Calculated properties

compound  symmetry  system  method  energy in RPBE above the lower structure in its try's report [meV per atom]
TcAl2  I4/mmm  compare: structure  RPBE against the same structure  62
ThSi2-type BaGe₂  I4₁/amd  compare: structure  RPBE against the same structure  45
CrAsO₄  I4₁md  compare: structure  RPBE against the same structure  39